## AuSi4Sb2 in C2/m
PET-OMat-S (machine-learned potential) results
E<sub>f</sub>: 0.3 eV/atom

## tetragonal PdAu<sub>3</sub>H in P4/nmm
r2SCAN meta-GGA results
E<sub>f</sub>: 0.0 eV/atom